Calculated properties

compound; symmetry; method; volume [Å³/atom]
Ge3As2Te6; R-3m; r2SCAN+rVV10; 27
ordered In0.25Sc0.25Al0.5N; R-3m; PBEsol; 10